Computed values

Fd-3m Ge(111) on P42/nmc HfO2(100), fit 3
functional: r2SCAN+rVV10 with HSE06 band edges
VBO (Ge − HfO2): 3.98 eV
CBO (Ge − HfO2): -1.65 eV
experiment: the interface of Ge with HfO2: valence band offset 3 eV (Ge's edge is the higher, MOCVD film, internal photoemission), conduction band offset 2 eV (HfO2's edge is the higher, ALD film, internal photoemission)

YPt3P in No. 99
functional: AM05
theoretical VBM–CBM gap: 0.00 eV